Simulation summary

We ran revTPSS on ZnTe (F-43m) and found that its unit cell volume is 224.1 Å³ and its number of atoms in the cell is 8.
We ran HSE06 hybrid DFT on monoclinic KLiO$_3$Ti (C2/c) and found that its unit cell volume (24 atoms) is 301.9 Å³ and its volume per atom is 12.58 Å³.
We ran r2SCAN+D3(BJ)-ATM on trigonal BiLa$_3$Se$_2$ (P$\bar{3}$m1) and found that its unit cell volume is 184.6 Å³, its number of formula units Z is 1 and its volume per atom is 30.76 Å³.
We ran SevenNet-l3i5 (machine-learned potential) on rhombohedral LiOSbTe (R3m) and found that its unit cell volume (hexagonal axes, Z = 3) is 247.1 Å³ and its volume per atom is 20.59 Å³.
We ran vdW-DF3-opt1 on trigonal NO$_3$Zr$_{12}$ (P312) and found that its unit cell volume (Z = 1) is 282.2 Å³ and its volume per atom is 17.64 Å³.
When tetragonal FeGaMn (I4mm) is calculated with DFT (PBEsol), the unit cell volume is 67.69 Å³, the number of formula units Z is 2 and the volume per atom is 11.28 Å³.
We ran r2SCAN+rVV10 on monoclinic Cu$_2$GeHgS$_2$Se$_2$ (C2) and found that its unit cell volume (Z = 2) is 338.8 Å³ and its volume per atom is 21.17 Å³.
When In2Sc3N5 (Immm) is calculated with PET-OMAD-S (machine-learned potential), the unit cell volume is 234.3 Å³, the number of atoms in the cell is 20 and the volume per atom is 11.71 Å³.
We ran DFT (PBE) on β′-AgZn and found that its unit cell volume is 32.14 Å³ and its number of atoms in the cell is 2.
When permingeatite (Cu$_3$SbSe$_4$) is calculated with r2SCAN meta-GGA, the unit cell volume (16 atoms) is 361.3 Å³.
We ran r2SCAN+rVV10 on AcSnN (P21/c) and found that its unit cell volume is 293.5 Å³, its number of atoms in the cell is 12 and its volume per atom is 24.46 Å³.
When hexagonal LiO$_2$Ta (P6$_3$/mmc) is calculated with r2SCAN+D3(BJ), the unit cell volume is 74.71 Å³ and the number of atoms in the cell is 8.
When Al5Ga3As8 (Pmm2) is calculated with DFT (PBEsol), the unit cell volume (16 atoms) is 365.5 Å³.
We ran r2SCAN meta-GGA on rhombohedral B$_6$ScZr$_2$ (R$\bar{3}$m) and found that its unit cell volume (hexagonal axes, 27 atoms) is 275.4 Å³.
We ran r2SCAN meta-GGA on Bi2Mg4O9 (P-3c1) and found that its unit cell volume (Z = 2) is 344.4 Å³ and its volume per atom is 11.48 Å³.
We ran SCAN0 on cubic BFN (Fm$\bar{3}$m) (remark: not the ground state) and found that its unit cell volume (40 atoms) is 521.7 Å³ and its volume per atom is 13.04 Å³.
When ScTaGa2As2 (F222) is calculated with PET-OMAD-S (machine-learned potential), the unit cell volume (Z = 4) is 398.3 Å³.
When orthorhombic Au$_2$CuNiSn$_2$ (Immm) is calculated with r2SCAN meta-GGA, the unit cell volume (Z = 2) is 211.3 Å³ and the volume per atom is 17.61 Å³.
When tetragonal Fe$_3$GaSi$_2$ (P4/mmm) is calculated with r2SCAN meta-GGA, the unit cell volume (Z = 1) is 63.66 Å³.
We ran DFT-LDA on trigonal As$_2$Ga$_3$P (P3m1) and found that its unit cell volume is 129.2 Å³ and its number of formula units Z is 1.
We ran rev-vdW-DF2 on hexagonal tungsten dioxide (P6$_3$/mmc) and found that its unit cell volume is 69.73 Å³, its number of atoms in the cell is 6 and its volume per atom is 11.62 Å³.
When rhombohedral Ge$_2$Sb$_4$Se$_3$Te$_5$ (R3m) is calculated with rev-vdW-DF2, the unit cell volume (hexagonal axes) is 1182 Å³, the number of formula units Z is 3 and the volume per atom is 28.15 Å³.
When Ca2IrSi (Amm2) is calculated with r2SCAN meta-GGA, the unit cell volume (8 atoms) is 193.0 Å³.
We ran revPBE on trigonal NNbTa (P3m1) and found that its unit cell volume (3 atoms) is 41.34 Å³.
When monoclinic lutetium pyrosilicate (C2/m) is calculated with BLYP, the unit cell volume (22 atoms) is 291.6 Å³ and the volume per atom is 13.25 Å³.
When MnFeF5·2H2O (Imma) is calculated with r2SCAN+U, the unit cell volume (52 atoms) is 549.6 Å³ and the volume per atom is 10.57 Å³.
When V2MoO8 (P21/m) is calculated with r2SCAN+rVV10, the unit cell volume (66 atoms) is 819.7 Å³.
When tetragonal Br$_2$Cl$_4$OsRb$_2$ (I4/mmm) is calculated with SevenNet-l3i5 (machine-learned potential), the unit cell volume (18 atoms) is 569.8 Å³.
When monoclinic indium(III) sulfide (C2/m) is calculated with PET-OMAD-S (machine-learned potential), the unit cell volume is 454.5 Å³ and the number of atoms in the cell is 20.
We ran r2SCAN meta-GGA on ZrTiSi4 (C2/m) and found that its unit cell volume is 372.8 Å³ and its number of formula units Z is 4.
When monoclinic Au$_5$Pt (C2/m) is calculated with DFT (PBEsol), the unit cell volume (Z = 2) is 199.6 Å³.
When Ag2Sc4BiAsSe4 (C222) is calculated with r2SCAN+rVV10+SOC, the unit cell volume (Z = 2) is 686.4 Å³.